{"compound": "tetragonal NbSiSb", "space_group": "P4/nmm", "system": "(001) face", "method": "r2SCAN", "surface energy σ [J m-2]": 0.88}
{"compound": "monoclinic GeSi2As3", "space_group": "C2/m", "method": "r2SCAN+rVV10", "principal component of the electric field gradient at the germanium site [×10²¹ V/m²]": -3.34, "η of the EFG at Ge": 0.45, "Ge quadrupolar coupling constant CQ (absolute value) [MHz]": 15.8, "highest ν_NQR(Ge) [MHz]": 2.59}
{"compound": "amorphous Ge32Sb15Se28Te25", "method": "r2SCAN+rVV10", "remark": "a learned potential made the glass; its conductivities tend to be high", "Cahill-Pohl minimum thermal conductivity at 300 K [W/mK]": 0.30, "Cahill–Pohl κ_min in the high-temperature limit [W/mK]": 0.31, "speed of sound (longitudinal) [km s⁻¹]": 2.51, "transverse sound velocity vt [km s⁻¹]": 1.40}
{"compound": "cubic CuCo5Se8", "space_group": "F-43m", "method": "r2SCAN", "magnetic moment [μB per atom]": 0.14}
{"compound": "2H-silver aluminium oxide", "system": "-1.5% biaxial strain parallel to (11-20)", "method": "M06-2X", "calculated lowest direct bandgap [eV]": 7.631}
{"compound": "anti-CdI2-type Ti2O", "space_group": "P-3m1", "system": "+1% uniaxial strain along [0001]", "method": "vdW-DF3-opt2", "average DOS within approximately ±0.2 eV of the Fermi level [states/eV per atom]": 0.365, "avg. Fermi velocity vF [10⁵ m/s]": 3.826}
{"compound": "monoclinic La2NiRuO6", "space_group": "P2_1/c", "method": "r2SCAN+U", "elastic constant C44 [GPa]": 77.5, "elastic constant C55 [GPa]": 54.4, "elastic constant C66 [GPa]": 50.7, "elastic constant C15 [GPa]": 3.4, "elastic constant C25 [GPa]": -7.3, "elastic constant C35 [GPa]": -2.5}
{"compound": "AcNiPuO6", "space_group": "P312", "method": "r2SCAN+U", "formation energy from the elements [eV/atom]": -2.62}